With r2SCAN, we obtain for Na1 Sc1 Te2 (space group R-3m) an a-axis lattice thermal conductivity at 300 K (r2SCAN, phonon BTE) of 3.32 W/(m·K), a phonon thermal conductivity along b at 300 K from r²SCAN Boltzmann transport calculations of 3.32 W/(m·K), a c-axis lattice thermal conductivity at 300 K from the Boltzmann transport equation with r2SCAN of 1.41 W/(m·K), a phonon MFP at 50% of cumulative κ_L at 300 K from the Boltzmann transport equation with r2SCAN of 13.7 nm, an isotope-pure κ_ph at T = 300 K, averaged over directions (BTE, r2SCAN) of 2.72 W/(m·K) and a proportion of heat-carrying phonon scattering due to four-phonon interactions in an r2SCAN BTE calculation at 300 K of 12.3 %.